Task: estimate the r²SCAN+U result for a neutral W vacancy in WO2 [P42/mnm] (W-rich).
Answer: E$_f$ (unrelaxed) 6.09 eV and net magnetic moment change Δμ -6 Bohr magnetons

Q: What does r2SCAN give for a neutral Nb vacancy in L12 NbRu3 [Pm-3m] (Nb-rich)?
A: The E$_f$ (unrelaxed) is 4.86 eV.

Task: estimate the r2SCAN result for a neutral Rh vacancy in BNi$_2$Rh$_4$Sn$_2$ [I4/mmm] (Rh-rich growth conditions).
Answer: E$_f$ (unrelaxed) 1.51 eV and net magnetic moment change Δμ -0.9 Bohr magnetons

Q: What does r²SCAN+rVV10 give for a neutral Se vacancy in orthorhombic Se$_2$Si (Se-rich growth conditions)?
A: The E$_f$ (unrelaxed) is 3.15 eV and the net magnetic moment change Δμ is 0.0 Bohr magnetons.

Task: estimate the r2SCAN result for a neutral Sr vacancy in strontium sulfoapatite (O$_{24}$P$_6$SSr$_{10}$) (2d (1/3, 2/3, z) with z = 0.52, Sr-rich chemical potentials).
Answer: E$_f$ (unrelaxed) 9.99 eV

Q: What does r2SCAN give for a neutral W vacancy in O$_6$WY$_2$ [P2$_1$2$_1$2$_1$] (under W-rich growth conditions, 4a site at x = 0.07, y = 0.48, z = 0.06)?
A: The E$_f$ (unrelaxed) is 19.13 eV.

Task: estimate the r2SCAN result for a neutral U vacancy in As$_2$Ni$_2$U [P4/nmm] (U-rich growth conditions).
Answer: E$_f$ (unrelaxed) 3.15 eV and net magnetic moment change Δμ 2.2 Bohr magnetons

Task: estimate the r²SCAN+rVV10 result for a neutral Ba vacancy in BaPtSb [P-6m2] (Ba-rich growth conditions).
Answer: E$_f$ (unrelaxed) 4.98 eV and net magnetic moment change Δμ 0.0 Bohr magnetons

Q: What does r²SCAN+rVV10 give for a neutral Bi vacancy in BiSiTe$_3$ [P-31m] (Bi-rich growth conditions)?
A: The E$_f$ (unrelaxed) is 2.83 eV and the net magnetic moment change Δμ is 1.2 Bohr magnetons.

Task: estimate the r²SCAN+rVV10 result for a neutral Te vacancy in ordered CuInTe$_{1.5}$S$_{0.5}$ [C2] (under Te-rich growth conditions, 2a site at x = 0, y = 0.76, z = 0).
Answer: E$_f$ (unrelaxed) 3.37 eV and net magnetic moment change Δμ 0.0 Bohr magnetons

Q: What does r2SCAN give for a neutral Zr vacancy in CoSiZr [Pnma] (Zr-rich growth conditions)?
A: The E$_f$ (unrelaxed) is 4.39 eV and the net magnetic moment change Δμ is -2.4 Bohr magnetons.

Task: estimate the r2SCAN result for a neutral La vacancy in Al$_4$La [I4/mmm] (La-rich growth conditions).
Answer: E$_f$ (unrelaxed) 3.30 eV